Calculated properties

| Compound | Symmetry | Theory | Resistivity rise at 300 K [% per K] | Resistivity at 77 K [μΩ cm] | Resistivity of 8nm wire along best of three axes at 300 K [μΩ cm] | Current weighted mean free path at 300 K [nm] | Drude lifetime at 300 K [fs] | Electronic thermal conductivity by Wiedemann Franz at 300 K [W/(m K)] |
|---|---|---|---|---|---|---|---|---|
| In₄Au₃La | P4/mmm, tetragonal | PBEsol+SOC | 0.34 | 5.0 | 29 | 7.1 | 8.7 | 33 |
| A15 Mo₃Si | Pm3̄n, cubic | DFT-r2SCAN | 0.39 | 1.3 | 26 | 7.6 | 11 | 56 |
| CuPd₃Zr₂ | P4mm, tetragonal | DFT-r2SCAN | 0.35 | 2.0 | 27 | 19 | 27 | 65 |
| Hf2S | P63/mmc | DFT-r2SCAN | 0.36 | 7.4 | 65 | 6.0 | 12 | 17 |
| MgAl2 | I41/amd | DFT-r2SCAN | 0.38 | 0.65 | 14 | 14 | 11 | 130 |
| Ti2Ir3In2 | R-3m | PBEsol+SOC | 0.36 | 3.9 | 43 | 10 | 19 | 30 |
| PtSi | I4/mcm, tetragonal | PBEsol+SOC | 0.38 | 4.2 | 32 | 17 | 25 | 30 |